Computed values

orthorhombic Cr5C4N [Amm2] (spin-orbit: if heavy) was studied in r²SCAN, where its minimum over directions of the phonon-limited resistivity ρ at room temperature (r2SCAN, with SOC correction if any) equals 7.06 μΩ-cm, its resistivity along the most resistive direction divided by that along the least resistive (r²SCAN, any spin-orbit correction included) equals 1.48, its ρ_ph(77 K) from Ziman's formula (r2SCAN, with any SOC correction) equals 0.18 μΩ-cm, its d ln ρ_e-ph/dT at room temperature (r2SCAN, SOC-corrected where applicable) equals 0.564 % per K, its Drude relaxation time at room temperature (r2SCAN, with any spin-orbit correction) equals 58.4 fs and its ħω_p (r2SCAN, incl. any SOC correction) equals 3.11 eV.
Within r²SCAN, tetragonal SrCu2Si2 [I4/mmm] is found to have a minimum over directions of the phonon-limited resistivity ρ at room temperature (r2SCAN, with SOC correction if any) of 7.76 μΩ-cm.